Calculated properties

PBEsol+DMFT gives TiZn2Si [C2/m] a Sommerfeld parameter γ of 2.916 mJ/(mol K²).
PBEsol+DMFT predicts that orthorhombic ordered Ta1.5Nb0.5WAg [Pmm2] (at 3 GPa) has a Sommerfeld parameter γ of 9.520 mJ/(mol K²).
PBEsol+DMFT gives tetragonal Al2AuTi [P4/mmm] a Sommerfeld parameter γ of 5.304 mJ/(mol K²).
PBEsol+DMFT predicts that V6MoGe [Pm-3] has a Sommerfeld parameter γ of 15.864 mJ/(mol K²).
PBEsol+DMFT predicts that tetragonal PdNi2V [P4/mmm] has a Sommerfeld parameter γ of 56.80 mJ/(mol K²).
PBEsol+DMFT predicts that tetragonal NiCoLaP2 [I-4m2] ((001) biaxial strain, ε = -1%) has a Sommerfeld parameter γ of 20.740 mJ/(mol K²).
PBEsol+DMFT gives Nb2V2C3N [R-3m] a Sommerfeld parameter γ of 7.944 mJ/(mol K²).
PBEsol+DMFT predicts that orthorhombic NiLaON [Pmmm] has a Sommerfeld parameter γ of 6.292 mJ/(mol K²).
PBEsol+DMFT gives rhombohedral TiBaP2 [R-3m] a Sommerfeld parameter γ of 2.116 mJ/(mol K²).
PBEsol+DMFT gives tetragonal Rh2TaHf3 [P4/mmm] a Sommerfeld parameter γ of 8.880 mJ/(mol K²).
PBEsol+DMFT predicts that tetragonal Ni2ZrSi5 [I4/mmm] has a Sommerfeld parameter γ of 12.384 mJ/(mol K²).
PBEsol+DMFT predicts that rhombohedral SnNiAu2 [R3m] (shear strain of +5.4% between the [1-100] and [0001] directions) has a Sommerfeld parameter γ of 7.144 mJ/(mol K²).